DFT results

When LaAlWO6 (P312) is calculated with r²SCAN, the m_e* is 1.28 m_e. When PbP2O7 (P21) is calculated with r²SCAN, the m_e* is 0.69 m_e. We ran r²SCAN on Ce2(CN2)NCl (Cmmm) and found that its m_e* is 5.50 m_e. We ran r2SCAN+U on Ca3Cd3CoO8 (R-3m) and found that its m_e* is 1.60 m_e. We ran r²SCAN on SbO(PO4) (No. 15) and found that its m_e* is 0.65 m_e. We ran r2SCAN+rVV10 on Cs3GaAs2 (No. 14) and found that its m_e* is 0.30 m_e. We ran r²SCAN on RbLa2Ti2NbO10 (No. 99) and found that its m_e* is 0.63 m_e. When C5H13N3O3 (P-1) is calculated with r2SCAN+rVV10, the m_e* is 25.00 m_e. When Rb2Tl2Se3 (C2/m) is calculated with r2SCAN+rVV10, the m_e* is 0.58 m_e. We ran r2SCAN+rVV10 on KYMgS3 (No. 11) and found that its m_e* is 0.68 m_e. We ran r2SCAN+U on Li4AlCrO6 (C2) and found that its m_e* is 7.70 m_e. When RbCrSe2 (No. 160) is calculated with r²SCAN, the m_e* is 0.52 m_e. When YBiO2I2 (No. 99) is calculated with HSE06+D3(BJ), the m_e* is 0.25 m_e. When W2Mo2Se5Te3 (P3m1) is calculated with rVV10, the m_e* is 0.80 m_e. When Cd3In2S6 (No. 146) is calculated with r2SCAN+rVV10, the m_e* is 0.22 m_e. We ran r2SCAN+rVV10 on NaTl3Pu2Se6 (No. 12) and found that its m_e* is 14.00 m_e. We ran r²SCAN on PbCu3TeO7 (Pnma) and found that its m_e* is 2.10 m_e. We ran r²SCAN on Ba2CaO2F2 (No. 139) and found that its m_e* is 0.52 m_e. When hexagonal ZnTiO3 is calculated with r²SCAN, the m_e* is 3.70 m_e. We ran r²SCAN on AgScS2 (No. 164) and found that its m_e* is 0.61 m_e. When Sr4MgV3O12 (No. 139) is calculated with r2SCAN+U, the m_e* is 1.20 m_e. We ran HSE on GaLuO3 (No. 10) and found that its m_e* is 0.44 m_e. When ferroelectric LiTaO3 (No. 161) (under +2.25% shear between [0001] and [11-20]) is calculated with r²SCAN, the m_e* is 0.97 m_e. We ran r2SCAN+rVV10 on TlCuPdCl6 (C2) and found that its m_e* is 2.30 m_e.